Calculated properties

Task: estimate the r2SCAN meta-GGA result for pyrite-type ZnSe2 (No. 205).
Answer: mass per unit volume 5.91 g/cm³, E_compound − E_competing phases 135 meV/atom and E_coh 2.61 eV per atom

Task: estimate the r2SCAN meta-GGA result for TiTaN3 (No. 12).
Answer: mass per unit volume 6.63 g/cm³, E_compound − E_competing phases 36 meV/atom and E_coh 6.84 eV per atom

Task: estimate the r2SCAN meta-GGA result for CoIrBe2 (No. 225) (without spin polarization).
Answer: mass per unit volume 11.50 g/cm³, E_coh 5.26 eV per atom and N(EF) 0.887 per eV per atom

Task: estimate the r2SCAN meta-GGA result for RbNaCdF6 (No. 149).
Answer: mass per unit volume 3.252 g/cm³, mean nearest-neighbor separation 2.161 Å and length of lattice vector a 5.799 Å

Q: What does r2SCAN meta-GGA give for Fe13Ti7O30 (No. 1)?
A: The mass per unit volume is 4.98 g/cm³, the E_compound − E_competing phases is 27 meV/atom and the E_coh is 5.86 eV per atom.

Task: estimate the r²SCAN+rVV10 result for Ba3BiO5 (No. 5).
Answer: mass per unit volume 6.63 g/cm³, E_compound − E_competing phases 40 meV/atom and E_coh 4.96 eV per atom

Task: estimate the r2SCAN meta-GGA result for SrIn2O4 (No. 11).
Answer: mass per unit volume 6.133 g/cm³, mean nearest-neighbor separation 2.212 Å, length of lattice vector a 6.287 Å, b 4.289 Å, c lattice constant 7.804 Å and lattice parameter β (conventional cell) 101.2 degrees

Task: estimate the r2SCAN meta-GGA result for ScRhPdAl (F-43m) (remark: elastically unstable).
Answer: mass per unit volume 7.60 g/cm³